Computed values

Calculations on the (1 1 0) surface plane of WIr<sub>2</sub>O<sub>6</sub> [#60] with r2SCAN yield a surface energy of 1.52 J m⁻². Calculations on Ba2Au5Si2 [P4/mmm] with r2SCAN yield a silicon electric field gradient (V<sub>zz</sub>) of 0.38 ×10²¹ V/m² and an EFG asymmetry parameter η at the Si site of 0.00. With HSE06, we obtain for Ga<sub>24</sub>In<sub>7</sub>SbO<sub>48</sub> [#1] a calculated band gap E<sub>g</sub> of 1.78 eV. With SCAN, we obtain for ordered LiMg<sub>0.25</sub>Zn<sub>0.75</sub>As [#215] an average electron effective mass of 0.10 m₀. With r2SCAN, we obtain for AuNa<sub>5</sub>O<sub>4</sub> [#12] a minimum gold–oxygen bond distance d<sub>min</sub> of 2.04 Å and a minimum sodium–oxygen bond distance d<sub>min</sub> of 2.25 Å. Calculations on PtCuAgSb [F-43m] with r2SCAN (remark: without LO-TO splitting) yield a maximum zone-center phonon frequency (no LO-TO splitting) of 132 cm⁻¹. With r2SCAN, we obtain for ZnMg<sub>11</sub>Sr [#12] a strontium electric field gradient (V<sub>zz</sub>) of 1.29 ×10²¹ V/m², an EFG asymmetry parameter η at the Sr site of 0.07, a magnitude of the Sr quadrupole coupling constant of 9.49 MHz, a maximum strontium nuclear quadrupole resonance (NQR) frequency of 1.58 MHz, a zinc electric field gradient (V<sub>zz</sub>) of -1.19 ×10²¹ V/m² and an EFG asymmetry parameter η at the Zn site of 0.37. When In2Na2SiS6 (Cc) is measured, the band gap is 3.27 eV (monoclinic). Calculations on In<sub>2</sub>Na<sub>2</sub>SiS<sub>6</sub> [#9] with HSE06 yield a calculated band gap E<sub>g</sub> of 3.49 eV. Calculations on phase II CsNO<sub>3</sub> with HSE06 yield a calculated band gap E<sub>g</sub> of 5.49 eV. Calculations on VTaHf<sub>2</sub>S<sub>8</sub> [#156] (with the lattice vectors of Hf<sub>2</sub>TaZrS<sub>8</sub>) with r2SCAN (remark: doubtful) yield a density of states within about 0.4 eV of the Fermi energy of 0.349 states/eV per atom. Calculations on GdRbP<sub>2</sub>Se<sub>6</sub> [#4] with r²SCAN+rVV10 yield a magnetization of 0.30 T. With r²SCAN+U, we obtain for InFeTeO<sub>6</sub> [#102] (at T = 600 K) a cubic anharmonicity of the forces at classical thermal amplitudes as a percentage of the harmonic term of 19, a percent 4-phonon contribution to τ⁻¹ of heat-carrying phonons of 7 and a percentage contribution of tunneling to thermal conductivity of 9.